DFT results

| Formula | Symmetry | Theory | Unscreened free-carrier plasma energy ħω_p [eV] | Lowest bare plasma energy over all polarisations [eV] | Lowest plasmon energy [eV] | −ε′/ε″ (633 nm) | Solar energy absorption of an opaque layer [%] | Daylight transmission at 10 nm thickness [%] |
|---|---|---|---|---|---|---|---|---|
| orthorhombic Mg₅Ca₃ | Cmmm | r2SCAN meta-GGA | 4.87 | 4.50 | 9.96 | 1.2 | 24 | 40 |